r²SCAN predicts that tetragonal UAl2Si in P4/mmm, No. 123 has a hyperbolic bandwidth of 0.00 eV and a mean imaginary dielectric constant ε₂ due to interband transitions at wavelengths of 800 to 2500 nm of 36.
r²SCAN+rVV10 gives tetragonal Ca2AuBi in P4/mmm, No. 123 a hyperbolic bandwidth of 0.82 eV and a mean imaginary dielectric constant ε₂ due to interband transitions at wavelengths of 800 to 2500 nm of 18.
r²SCAN gives orthorhombic PdGa3 in Pnma, No. 62 a hyperbolic bandwidth of 0.00 eV and a mean imaginary dielectric constant ε₂ due to interband transitions at wavelengths of 800 to 2500 nm of 44.
r²SCAN predicts that Zn4GaAl4 in I4/mmm has a hyperbolic bandwidth of 0.00 eV and a mean imaginary dielectric constant ε₂ due to interband transitions at wavelengths of 800 to 2500 nm of 33.
r²SCAN gives rhombohedral MgIn6Ga8 in R-3, No. 148 a hyperbolic bandwidth of 0.00 eV and a mean imaginary dielectric constant ε₂ due to interband transitions at wavelengths of 800 to 2500 nm of 102.
r²SCAN predicts that orthorhombic Sr2Pt2Cd in Immm, No. 71 has a hyperbolic bandwidth of 0.00 eV and a mean imaginary dielectric constant ε₂ due to interband transitions at wavelengths of 800 to 2500 nm of 19.
r²SCAN gives orthorhombic Cu5AuAl2 in Pbam, No. 55 a hyperbolic bandwidth of 0.00 eV and a mean imaginary dielectric constant ε₂ due to interband transitions at wavelengths of 800 to 2500 nm of 9.9.
r²SCAN gives rhombohedral Y4Pd3 in R-3m, No. 166 a hyperbolic bandwidth of 0.00 eV and a mean imaginary dielectric constant ε₂ due to interband transitions at wavelengths of 800 to 2500 nm of 37.
r²SCAN gives Ca5Mg3 in P4/mmm a hyperbolic bandwidth of 0.00 eV and a mean imaginary dielectric constant ε₂ due to interband transitions at wavelengths of 800 to 2500 nm of 19.
r²SCAN predicts that monoclinic BaAuZn11 in C2/m, No. 12 has a hyperbolic bandwidth of 0.00 eV and a mean imaginary dielectric constant ε₂ due to interband transitions at wavelengths of 800 to 2500 nm of 57.
r²SCAN+rVV10 predicts that tetragonal Ag2Sb3Te3Se2 in I4/mmm, No. 139 has a hyperbolic bandwidth of 1.39 eV and a mean imaginary dielectric constant ε₂ due to interband transitions at wavelengths of 800 to 2500 nm of 25.
r²SCAN gives tetragonal Y2NiRh3Ga4 in P-4m2, No. 115 a hyperbolic bandwidth of 0.00 eV and a mean imaginary dielectric constant ε₂ due to interband transitions at wavelengths of 800 to 2500 nm of 43.
r²SCAN gives orthorhombic Cu2AuZn3 in Cmmm, No. 65 a hyperbolic bandwidth of 0.00 eV and a mean imaginary dielectric constant ε₂ due to interband transitions at wavelengths of 800 to 2500 nm of 16.
r²SCAN gives rhombohedral CaLaMg2Ag4 in R-3m, No. 166 a hyperbolic bandwidth of 0.00 eV and a mean imaginary dielectric constant ε₂ due to interband transitions at wavelengths of 800 to 2500 nm of 42.
r²SCAN predicts that monoclinic La2PtZn in P2_1/m, No. 11 has a hyperbolic bandwidth of 0.00 eV and a mean imaginary dielectric constant ε₂ due to interband transitions at wavelengths of 800 to 2500 nm of 43.
r²SCAN gives tetragonal BaSr4Mg in P4/mmm, No. 123 a hyperbolic bandwidth of 0.00 eV and a mean imaginary dielectric constant ε₂ due to interband transitions at wavelengths of 800 to 2500 nm of 23.
r²SCAN+rVV10 gives monoclinic BaAsN in C2/m, No. 12 a hyperbolic bandwidth of 0.96 eV and a mean imaginary dielectric constant ε₂ due to interband transitions at wavelengths of 800 to 2500 nm of 9.2.
r²SCAN predicts that orthorhombic ZrTi2 in Cmcm, No. 63 has a hyperbolic bandwidth of 0.00 eV and a mean imaginary dielectric constant ε₂ due to interband transitions at wavelengths of 800 to 2500 nm of 48.
r²SCAN+rVV10 predicts that Sr3BiTe4 in I4/mmm has a hyperbolic bandwidth of 1.58 eV and a mean imaginary dielectric constant ε₂ due to interband transitions at wavelengths of 800 to 2500 nm of 0.12.
r²SCAN predicts that Sc4Mg5Hf in P4/mmm has a hyperbolic bandwidth of 0.00 eV and a mean imaginary dielectric constant ε₂ due to interband transitions at wavelengths of 800 to 2500 nm of 24.
r²SCAN gives MnCuAu in I4mm a hyperbolic bandwidth of 0.00 eV and a mean imaginary dielectric constant ε₂ due to interband transitions at wavelengths of 800 to 2500 nm of 13.
r²SCAN gives hexagonal PtPb in P6_3/mmc, No. 194 a hyperbolic bandwidth of 0.00 eV and a mean imaginary dielectric constant ε₂ due to interband transitions at wavelengths of 800 to 2500 nm of 32.
r²SCAN gives orthorhombic Sr2ZnAl2 in Immm, No. 71 a hyperbolic bandwidth of 0.00 eV and a mean imaginary dielectric constant ε₂ due to interband transitions at wavelengths of 800 to 2500 nm of 26.
r²SCAN gives Sr2RhPt3Sb4 in P-4m2 a hyperbolic bandwidth of 0.00 eV and a mean imaginary dielectric constant ε₂ due to interband transitions at wavelengths of 800 to 2500 nm of 28.
r²SCAN gives tetragonal Sr2Rh4ZnSn3 in P-4m2, No. 115 a hyperbolic bandwidth of 0.00 eV and a mean imaginary dielectric constant ε₂ due to interband transitions at wavelengths of 800 to 2500 nm of 38.
r²SCAN gives LaZr in Pbcm a hyperbolic bandwidth of 0.00 eV and a mean imaginary dielectric constant ε₂ due to interband transitions at wavelengths of 800 to 2500 nm of 57.
r²SCAN predicts that La4Ir2In5 in P2/m has a hyperbolic bandwidth of 0.00 eV and a mean imaginary dielectric constant ε₂ due to interband transitions at wavelengths of 800 to 2500 nm of 42.
r²SCAN gives monoclinic Cu5P in C2/m, No. 12 a hyperbolic bandwidth of 0.00 eV and a mean imaginary dielectric constant ε₂ due to interband transitions at wavelengths of 800 to 2500 nm of 36.
r²SCAN predicts that Zr2Pt4Al3 in Cmce has a hyperbolic bandwidth of 0.00 eV and a mean imaginary dielectric constant ε₂ due to interband transitions at wavelengths of 800 to 2500 nm of 36.
r²SCAN+rVV10 predicts that orthorhombic Sr4Pt in Cmce, No. 64 has a hyperbolic bandwidth of 0.00 eV and a mean imaginary dielectric constant ε₂ due to interband transitions at wavelengths of 800 to 2500 nm of 31.
r²SCAN gives Rh3Pt2Ga3 in Immm a hyperbolic bandwidth of 0.00 eV and a mean imaginary dielectric constant ε₂ due to interband transitions at wavelengths of 800 to 2500 nm of 39.
r²SCAN gives monoclinic Sc2Ir2GaAl3 in Cm, No. 8 a hyperbolic bandwidth of 0.00 eV and a mean imaginary dielectric constant ε₂ due to interband transitions at wavelengths of 800 to 2500 nm of 33.